Calculated properties

At the r2SCAN level, AlCu5 (#189) (remark: metallic, and in good metals electrons carry most of the heat) shows an electron thermal conductivity ke at 300 K (WF law) of 210 W/m·K, a B/G of 2.76, a compressional wave velocity of 5.35 km s⁻¹, a vt of 2.64 km s⁻¹, an average acoustic velocity of 2.97 km s⁻¹, a Debye temperature (ΘD) of 387 K and a minimum lattice thermal conductivity of 1.1 W/m·K.
According to r2SCAN, AlInTiHf (#99) (remark: metallic, and in good metals electrons carry most of the heat) has an electron thermal conductivity ke at 300 K (WF law) of 35 W/m·K, a B/G of 1.72, a compressional wave velocity of 4.88 km s⁻¹, a vt of 2.79 km s⁻¹, an average acoustic velocity of 3.10 km s⁻¹, a Debye temperature (ΘD) of 347 K and a minimum lattice thermal conductivity of 0.82 W/m·K.
At the r2SCAN level, Al2W (#63) (remark: metallic, and in good metals electrons carry most of the heat) shows an electron thermal conductivity ke at 300 K (WF law) of 23 W/m·K, a B/G of 1.51, a compressional wave velocity of 6.05 km s⁻¹, a vt of 3.59 km s⁻¹, an average acoustic velocity of 3.97 km s⁻¹, a Debye temperature (ΘD) of 480 K and a minimum lattice thermal conductivity of 1.2 W/m·K.
At the r2SCAN level, Al9LaSr2 (#166) (remark: metallic, and in good metals electrons carry most of the heat) shows an electron thermal conductivity ke at 300 K (WF law) of 20 W/m·K, a B/G of 1.53, a compressional wave velocity of 5.73 km s⁻¹, a vt of 3.39 km s⁻¹, an average acoustic velocity of 3.75 km s⁻¹, a Debye temperature (ΘD) of 401 K and a minimum lattice thermal conductivity of 0.90 W/m·K.